Formula  Space group  System  Theory  Remark  Result
ZrNiCuAl  F-43m  +0.75% biaxial strain in the (001) plane  r2SCAN meta-GGA  without LO-TO splitting  highest-frequency Γ mode without LO–TO splitting 287 1/cm
Sn5Ti6  #194  neutral Sn vacancy, Wyckoff position 2a at (0, 0, 0), Sn-rich limit  r2SCAN meta-GGA  -  formation energy without structural relaxation 0.87 eV; Δμ_tot 0.5 μ_B
VLi2I4  #65  -  r2SCAN+U+rVV10  -  Néel temperature TN 7.1 K; magnetic transition temperature (MFA) 18 K; Weiss constant θ 12 K; bandwidth of the spin-wave dispersion 6.7 meV; maximum magnon velocity 0.64 km s⁻¹; lowest magnon velocity 0.21 km s⁻¹
Bi2FeGd6  #189  -  r2SCAN+rVV10  -  shear modulus 30.6 GPa; E-modulus 78.0 GPa; Poisson ratio (ν) 0.28; density 9.15 g cm⁻³; bulk modulus (K) 57.7 GPa; universal anisotropy 0.11